Within DFT (r2SCAN), CaCu3S4Y in P-43m is found to have a formation energy of -0.98 eV/atom.
Within DFT (r2SCAN), CaLaPb6 in Fm-3m is found to have a formation energy of -0.47 eV/atom.
Within DFT (r2SCAN), AsBaRh2Sn in I4mm is found to have a formation energy of -0.81 eV/atom.
ClINbS2 in P-1 was studied in r2SCAN+rVV10, where its formation energy equals -1.02 eV/atom.